With r2SCAN, we obtain for Gd3Y13O24 [P1] (remark: the magnetic order is undecided) a maximum local moment m_max of 6.85 μB, a saturation magnetization of 0.14 T and an energy of the lowest non-ferromagnetic order relative to the ferromagnetic state of -2 meV per magnetic atom.